Calculated properties

r2SCAN+rVV10 run on LiHSO4 (space group P1) finished: unit cell volume = 69.93 Å³, number of formula units Z = 1
r²SCAN run on tetragonal AlAu4Mg3 (space group P4/mmm) finished: unit cell volume = 136.6 Å³, number of atoms in the cell = 8, volume per atom = 17.08 Å³
GGA-PBE run on trigonal SnZnAg2H8 (space group P3m1) finished: unit cell volume (Z = 1) = 184.3 Å³
r²SCAN run on rhombohedral Pt3PdSe8 (space group R-3) finished: cell volume V (hexagonal axes, Z = 3) = 712.4 Å³
r2SCAN+rVV10 run on orthorhombic CdBaRb2Sb2 (space group Pmc2_1) finished: cell volume = 442.9 Å³, number of atoms in the cell = 12
PET-OMat-S (machine-learned potential) run on LiInB2C2 (space group P-3m1) finished: unit-cell volume (6 atoms) = 60.71 Å³
rev-vdW-DF2 run on monoclinic Ga3SbSe2Te4 (space group Pm) finished: volume of the unit cell (10 atoms) = 282.1 Å³
GGA-PBE run on Hf2ZrSnO8 (space group Amm2) finished: cell volume = 276.5 Å³, number of atoms in the cell = 24
r2SCAN+U run on monoclinic VTaO4 (space group P2_1/c) finished: conventional cell volume = 133.7 Å³, number of atoms in the cell = 12
MACE-MPA-0 (machine-learned potential) run on Y3AlTe6 (space group R-3) finished: volume of the conventional unit cell (hexagonal axes) = 997.7 Å³, number of atoms in the cell = 30, volume per atom = 33.26 Å³
GGA-PBEsol run on GaAl5SbAs5 (space group P3m1) finished: cell volume V (12 atoms) = 285.6 Å³
GGA-PBE run on rhombohedral Fe11Mn6Ho2 (space group R-3m) finished: cell volume (hexagonal axes) = 725.6 Å³, number of formula units Z = 3
GGA-PBEsol run on LiMgSc8Ag2Zn4 (space group P2/m) finished: volume of the conventional unit cell = 305.0 Å³, number of formula units Z = 1
GGA-PBEsol run on Ti8Nb2CrSb5 (space group I422) finished: conventional cell volume = 566.4 Å³, number of formula units Z = 2
GGA-PBEsol run on monoclinic B5P2AsBi2 (space group C2) finished: unit cell volume = 297.2 Å³, number of formula units Z = 2, volume per atom = 14.86 Å³
r²SCAN run on orthorhombic Ni3Mg2Si2 (space group Pmma) finished: cell volume = 197.5 Å³, number of atoms in the cell = 14, volume per atom = 14.11 Å³
SevenNet-0 (machine-learned potential) run on trigonal Ge5Si2C (space group P3m1) finished: unit cell volume (Z = 1) = 155.5 Å³
r2SCAN+U run on layered MnLi2O3 (space group C2/m) finished: conventional cell volume = 197.3 Å³, number of formula units Z = 4
GGA-PBEsol run on orthorhombic Ag5Pd (space group Cmmm) finished: volume of the unit cell (12 atoms) = 194.6 Å³, volume per atom = 16.22 Å³
GGA-PBEsol run on tetragonal Sc2Y2CSb2 (space group I4/mmm) finished: volume of the conventional unit cell = 305.7 Å³, number of atoms in the cell = 14
r2SCAN+D3(BJ) run on BNH5Cl (space group Cmc21) finished: unit-cell volume (32 atoms) = 308.1 Å³
MACE-MPA-0 (machine-learned potential) run on monoclinic RuMnSi2 (space group P2_1) finished: unit cell volume (8 atoms) = 100.1 Å³, volume per atom = 12.51 Å³
r2SCAN+SOC run on monoclinic InPdPt (space group C2/m) finished: unit cell volume (12 atoms) = 198.9 Å³, volume per atom = 16.58 Å³
r2SCAN+rVV10 run on tetragonal SnZrY (space group I4/mmm) finished: volume of the conventional unit cell = 312.8 Å³, number of atoms in the cell = 12